First-principles data

- IrSnAs (No. 31): r²SCAN+rVV10 unit cell volume (Z = 2) 114.9 Å³
- In5AlSb6 (No. 115): PET-OMat-S (machine-learned potential) unit cell volume (Z = 1) 424.7 Å³
- α-GaPO4: DFT-r2SCAN conventional cell volume (18 atoms) 230.9 Å³, volume per atom 12.83 Å³
- PdAuPtSn2 (No. 156): DFT-PBEsol cell volume 96.31 Å³, number of atoms in the cell 5
- Co3Al2Ge (Cmmm): r²SCAN+rVV10 unit cell volume 136.9 Å³, number of atoms in the cell 12, volume per atom 11.41 Å³
- KZnP (No. 194): PET-OMAD-S (machine-learned potential) unit-cell volume (Z = 2) 142.4 Å³
- Ba2MgS2I2 (No. 139): LAK unit cell volume 461.7 Å³, number of atoms in the cell 14, volume per atom 32.98 Å³
- KCaHf2O6 (No. 65): SevenNet-0 (machine-learned potential) cell volume 277.8 Å³, number of formula units Z 2